Computed values

* SnGeTe2 [R3m, #160], Ge-on-Sn antisite defect (Ge_Sn), growth conditions giving the lowest defect formation energy: r2SCAN+rVV10 with HSE06 band edges formation energy at the VBM for charge state 0 0.01 eV, formation energy at the VBM for charge state -2 0.47 eV
* Mn3KRb2Br9 [R-3m, #166]: r2SCAN+U+rVV10 theoretical direct band gap 3.92 eV